DFT results

NbMoPtAl<sub>5</sub> (space group Pmm2, #25) by PBEsol+DMFT => electronic heat capacity coefficient γ 7.608 mJ/(mol K²)
LaNi<sub>3</sub>In<sub>2</sub> (space group P-62m, #189) by r²SCAN => energy above hull 39 meV/atom, cohesive energy 4.12 eV/atom, states at Fermi level 0.82 per eV per atom, unenhanced Sommerfeld coefficient 11.58 mJ/(mol K²), density 8.36 g/cm³